Calculated properties

Q: What does PBEsol give for ScTa5Nb10C8 (P3m1) (middle pair)?
A: The density of states within about 0.4 eV of the Fermi level is 0.526 states/eV per atom.

Q: What does PBEsol give for a substitutional rhodium impurity at the aluminum site (RhAl) in A15 Nb₃Al (1 in 8)?
A: The density of states within about 0.4 eV of the Fermi level is 1.135 states/eV per atom.

Q: What does PBEsol give for CoAlGe (No. 131)?
A: The density of states within about 0.4 eV of the Fermi level is 0.633 states/eV per atom and the energy relative to the P4/nmm order is -35.62 meV/atom.

Task: estimate the TPSS result for IrIn2BiO8 (Cmmm) (+1.6% biaxial strain in the (001) plane).
Answer: density of states within about 0.4 eV of the Fermi level 0.201 states/eV per atom, spin polarisation near the Fermi level 22.32 % and largest spin moment on one atom 0.988 μB

Task: estimate the rMS-RPBEl result for Mo₂Pt₂Se₅Te₃ (No. 156).
Answer: density of states within about 0.4 eV of the Fermi level 0.532 states/eV per atom

Task: estimate the rev-vdW-DF2 result for Ti₃VC₂P₂ (No. 164).
Answer: density of states within about 0.4 eV of the Fermi level 0.453 states/eV per atom

Q: What does LDA give for Ni4CuAu (P-3m1) (1 + 1 superlattice)?
A: The density of states within about 0.4 eV of the Fermi level is 1.415 states/eV per atom, the spin polarisation near the Fermi level is -48.19 % and the largest spin moment on one atom is 0.525 μB.

Q: What does r2SCAN give for a substitutional antimony impurity at the phosphorus site (SbP) in Nb₅Si₂P (No. 69) (1 in 4)?
A: The density of states within about 0.4 eV of the Fermi level is 0.495 states/eV per atom.

Task: estimate the MS-PBEl result for a neutral barium vacancy (VBa) (site 1 of 3) in Ba₇Au₂In₂ (No. 12) (33-atom cell) (remark: doubtful: the average over energy may be far from the value at the Fermi level itself, and can even change the other way).
Answer: density of states within about 0.4 eV of the Fermi level 1.002 states/eV per atom

Task: estimate the PBEsol result for neutral molybdenum on the chromium site (MoCr) in Hf₂Mo₃Cr (No. 166) (24-atom cell).
Answer: density of states within about 0.4 eV of the Fermi level 0.619 states/eV per atom

Task: estimate the LDA result for Hf₄RuRh₃ (No. 38).
Answer: density of states within about 0.4 eV of the Fermi level 0.455 states/eV per atom

Q: What does r2SCAN give for TiRuCoGe (F-43m)?
A: The density of states within about 0.4 eV of the Fermi level is 0.382 states/eV per atom, the spin polarisation near the Fermi level is 93.89 % and the largest spin moment on one atom is 1.141 μB.

Q: What does r2SCAN give for Sc₂Ti₂GaGe (No. 99) (1 + 1 superlattice)?
A: The density of states within about 0.4 eV of the Fermi level is 0.647 states/eV per atom, the spin polarisation near the Fermi level is -3.30 % and the largest spin moment on one atom is 0.723 μB.

Q: What does r2SCAN give for Chevrel-phase NpMo₆Se₈ (No. 148) (+1.5% biaxial strain in the (0001) plane, other dimensions held)?
A: The density of states within about 0.4 eV of the Fermi level is 0.402 states/eV per atom, the spin polarisation near the Fermi level is 19.70 % and the largest spin moment on one atom is 3.695 μB.

Task: estimate the r2SCAN result for Ca₂BiSb₂ (No. 12).
Answer: density of states within about 0.4 eV of the Fermi level 0.393 states/eV per atom

Q: What does MGGAC give for a neutral germanium vacancy (VGe) in Ti₅Ge₃O (No. 193) (36-atom cell) (remark: doubtful: the average over energy may be far from the value at the Fermi level itself, and can even change the other way)?
A: The density of states within about 0.4 eV of the Fermi level is 0.599 states/eV per atom.